ordered In₀.₁₂₅Ga₀.₈₇₅N (No. 8), Ga 2p3/2 core level by DFT-HSE06 -> BE relative to the VBM 1112.44 eV
W3MoSe8 (P-6m2), Mo 3d core level, reference: molybdenum, in space group 229 by DFT-r2SCAN -> BE relative to the VBM 228.32 eV, BE shift 0.42 eV, initial-state contribution to the core-level shift 0.29 eV, final-state contribution to the CLS 0.13 eV
patrónite (VS₄), S 2p core level, reference: 2H-TaS2, in space group 194 by DFT-r2SCAN -> BE relative to the VBM 162.33 eV, BE shift 1.52 eV, initial-state contribution to the core-level shift 1.03 eV, final-state contribution to the CLS 0.49 eV
Mg₂V₂O₇ (No. 2), Mg 2p core level, reference: magnesium, in space group 194 by DFT-r2SCAN -> BE relative to the VBM 47.72 eV, BE shift -1.78 eV, initial-state contribution to the core-level shift -3.97 eV, final-state contribution to the CLS 2.19 eV
Ba₃In₂O₆ (No. 139), In 3d5/2 core level by DFT-HSE06 -> BE relative to the VBM 439.80 eV
Na₄PuO₄(OH)₃·2H₂O (No. 2), O 1s core level, reference: IrO2, in space group 136 by DFT-r2SCAN -> BE relative to the VBM 529.15 eV, BE shift -0.85 eV, initial-state contribution to the core-level shift -3.30 eV, final-state contribution to the CLS 2.45 eV
2H-BaNiO₃, Ni 2p3/2 core level by DFT-HSE06 -> BE relative to the VBM 852.87 eV
Gd₂Ti₂O₇ (No. 227), Ti 2p3/2 core level by DFT-HSE06 -> BE relative to the VBM 455.39 eV
pyrochlore Y₂Ti₂O₇ (No. 227), Y 3d5/2 core level by DFT-HSE06 -> BE relative to the VBM 153.69 eV
cubic ZrO₂ (No. 225), Zr 3d5/2 core level by DFT-HSE06 -> BE relative to the VBM 178.66 eV
ordered In₀.₅Ga₁.₅O₃ (No. 2), O 1s core level, reference: IrO2, in space group 136 by DFT-r2SCAN -> BE relative to the VBM 528.45 eV, BE shift -1.55 eV, initial-state contribution to the core-level shift -3.31 eV, final-state contribution to the CLS 1.76 eV
Ba₂SrWO₆ (No. 148), W 4f core level, reference: tungsten, in space group 229 by DFT-r2SCAN -> BE relative to the VBM 32.93 eV, BE shift 1.53 eV, initial-state contribution to the core-level shift -0.04 eV, final-state contribution to the CLS 1.57 eV
Ag₃NSeO₃ (No. 161), Ag 3d core level, reference: silver, in space group 225 by DFT-r2SCAN -> BE relative to the VBM 367.35 eV, BE shift -0.95 eV, initial-state contribution to the core-level shift -2.15 eV, final-state contribution to the CLS 1.20 eV
SrZr4(PO4)6 (R-3), Sr 3d core level, reference: strontium, in space group 225 by DFT-r2SCAN -> BE relative to the VBM 132.33 eV, BE shift -1.87 eV, initial-state contribution to the core-level shift -4.24 eV, final-state contribution to the CLS 2.36 eV
BaZn(BO₃)F (No. 174), B 1s core level by DFT-HSE06 -> BE relative to the VBM 187.97 eV
ordered In₀.₈₇₅Al₀.₁₂₅As (No. 216), Al 2p core level, reference: aluminium, in space group 225 by DFT-r2SCAN -> BE relative to the VBM 73.16 eV, BE shift 0.46 eV, initial-state contribution to the core-level shift -0.07 eV, final-state contribution to the CLS 0.53 eV